AgCu₂PS₄ in #31, +0.8% biaxial strain parallel to (001) by DFT (r2SCAN) → lowest optical phonon frequency at Γ (imaginary shown as negative) 37.44 1/cm, average high-frequency dielectric constant 7.794, direction-averaged n(0) 2.792
Ca2SnO4 in Pbam, -3% biaxial strain in the (001) plane by HISS → lowest optical phonon frequency at Γ (imaginary shown as negative) 116.4 1/cm